Calculated properties

Y5GaTe4 in I4/m
functional: r2SCAN+rVV10
average interband ε₂ between 800 and 2500 nm: 7.5

CaAu4Zn in Cmcm
functional: DFT-r2SCAN
average interband ε₂ between 800 and 2500 nm: 46

Ba2CaAu4Sn3 in P-4m2
functional: DFT-r2SCAN
average interband ε₂ between 800 and 2500 nm: 27